DFT results

Within r²SCAN, Fe2Bi3 (R-3c) is found to have a mean Bader atomic volume of iron of 14.3 Å³ and a mean Bader atomic volume of bismuth of 30.3 Å³. Within r²SCAN+rVV10, Ca₄AsAt₅ (C2/m) is found to have a computed minimum direct band gap of 2.43 eV, a computed electronic band gap Eg with SOC included of 2.03 eV and a computed direct band gap with SOC of 2.14 eV.